Task: estimate the DFT-r2SCAN result for Co8N in P4/mmm, #123.
Answer: total spin moment 13.97 μB per formula unit

Task: estimate the DFT-HSE06 result for CaBeS2 in I-42d, #122.
Answer: magnetic moment 0.00 μB per formula unit

Q: What does DFT-r2SCAN give for Zr2Rh2Sn in P4/mbm, #127?
A: The net magnetic moment per formula unit is 0.00 μB.

Task: estimate the DFT-r2SCAN result for Fe4P3 in C2/m, #12.
Answer: magnetic moment 0.00 μB per formula unit

Q: What does DFT-r2SCAN give for Ca2Ta8O11 in I4/mmm?
A: The magnetic moment is 0.00 μB per formula unit.

Task: estimate the DFT-r2SCAN result for Hf2Rh3In2 in R-3m, #166.
Answer: net moment per formula unit 0.00 μB

Task: estimate the DFT-r2SCAN result for Y2CoIr2Au in C2/m (remark: another spin order may be lower).
Answer: magnetic moment 1.93 μB per formula unit

Q: What does DFT-r2SCAN give for Mg2VMn2O8 in Pmn21, #31 (remark: another spin order may be lower)?
A: The total magnetic moment per formula unit is 7.01 μB.

Task: estimate the DFT-r2SCAN result for LiAmSiO4 in P21/c, #14.
Answer: magnetic moment 0.00 μB/formula unit

Q: What does DFT-r2SCAN give for YFePdSi2 in I-4m2, #119?
A: The magnetic moment is 0.00 μB/formula unit.

Task: estimate the AM05 result for Co3Fe in Pm-3m, #221.
Answer: net magnetic moment per formula unit 6.91 μB

Task: estimate the DFT-r2SCAN result for Na2MgGa3F12 in P-1, #2.
Answer: total spin moment 0.00 μB/formula unit

Q: What does DFT-r2SCAN give for MnCoFe4O8 in F-43m?
A: The net moment per formula unit is 12.00 μB.

Task: estimate the DFT-HSE06 result for SnMoO4 in I41md.
Answer: net moment 2.00 μB per formula unit

Task: estimate the DFT-r2SCAN result for hexagonal zirconium monophosphide.
Answer: total magnetic moment 0.00 μB/formula unit

Task: estimate the DFT-PBEsol result for CuCr4AlSe8 in F-43m, #216.
Answer: total magnetic moment per formula unit 11.97 μB